[DFT-r2SCAN] Ba₃SnS (space group Cmcm, No. 63): volume = 41 Å³ per atom
[DFT-r2SCAN] Ba₂V₂Te₂O₁₁ (space group P2₁/m, No. 11): field gradient Vzz (Te) = -57.8 ×10²¹ V/m², field gradient's asymmetry (Te) = 0.28